Calculated properties

According to r²SCAN, Cu₂CdSiSe₃S (space group Cm) has a conduction-band density-of-states effective mass of 0.14 m_0, a CB effective density of states at 300 K of 1.4e+18 cm^-3, a gap to the next-higher conduction band of 1.03 eV, a hole mass of 0.87 m_0, a density-of-states mass m_d* for holes of 1.8 m_0 and an effective density of states in the valence band at 300 K of 6.2e+19 cm^-3.